First-principles data

According to hybrid DFT (HSE06), the barium calcium osmium oxide BaCaOsO₆ (space group No. 149) has a calculated band gap Eg of 2.46 eV.
At the PET-OMAD-S (machine-learned potential) level, WTi₂Al intermetallic (space group No. 131) shows a lowest zone-center optical phonon frequency (negative if imaginary) of 109.5 cm⁻¹.
At the DFT-LDA level, B2 VRu (space group Pm-3m) (started as CsCl type) shows an elastic stiffness coefficient c44 of 109.2 GPa, a polycrystalline Poisson's ratio ν (Hill average) of 0.370, a longitudinal wave speed cL in a polycrystal of 6.349 km s⁻¹, a transverse elastic wave velocity in the polycrystal of 2.887 km s⁻¹ and a θD from elastic constants of 413.8 K.
At the r2SCAN+rVV10 level, calcium metaborate tetrahydrate (space group No. 2) shows an electric field gradient Vzz at Ca of 0.47 ×10²¹ V/m², an asymmetry parameter η of the Ca EFG tensor of 0.79, a magnitude of the Ca quadrupole coupling constant of 0.466 MHz and a highest ν_NQR(Ca) of 0.093 MHz.